We ran PBE+rVV10L on cubic ZrVMnOs (F4̄3m, cubic) and found that its cell volume (16 atoms) is 236.6 Å³.
We ran r²SCANh on cubic Ni₇MnO₈ (Fm3̄m, cubic) and found that its unit cell volume is 589.4 Å³ and its number of formula units Z is 4.
When CsCl-type RhY is calculated with DFT (LDA), the volume of the conventional unit cell is 37.72 Å³ and the number of formula units Z is 1.
We ran PET-OMat-S (machine-learned potential) on cubic NaAc₂OsSe₆ (Fm3̄m, cubic) and found that its cell volume V (40 atoms) is 1052 Å³.
We ran r²SCANh on I-Cu2WS4 (I-42m) and found that its unit cell volume is 313.3 Å³ and its number of atoms in the cell is 14.
We ran r²SCAN+rVV10 on GaF3 (R-3c) and found that its volume of the conventional unit cell (hexagonal axes, 24 atoms) is 267.1 Å³ and its volume per atom is 11.13 Å³.
We ran r²SCAN+rVV10 on hexagonal CsTiI₃ (P6₃/mmc, hexagonal) and found that its unit-cell volume (Z = 2) is 388.4 Å³.
When rhombohedral Ga₄BP₅ (R3m, rhombohedral) is calculated with PET-OMAD-S (machine-learned potential), the volume of the conventional unit cell (hexagonal axes) is 548.4 Å³ and the number of formula units Z is 3.